Calculated properties

EuOF (R-3m) by HSE06 → magnetic moment 2.00 μB/atom
Sr₂Y₂Ge₂O (I4/mmm) by r2SCAN → orbital-resolved DOS at EF for Sr 4d (eV⁻¹ per Sr atom) 0.030, orbital-resolved DOS at EF for Y 4d (eV⁻¹ per Y atom) 0.077, orbital-resolved DOS at EF for Ge 4s (eV⁻¹ per Ge atom) 0.004, orbital-resolved DOS at EF for Ge 4p (eV⁻¹ per Ge atom) 0.17, orbital-resolved DOS at EF for O 2p (eV⁻¹ per O atom) 0.013
MnFeCoGe (F-43m) by r2SCAN → G 96 GPa
Rb₃CuMn₂Br₉ (P3̄m1) by HSE06 → computed Eg (one spin channel) 4.45 eV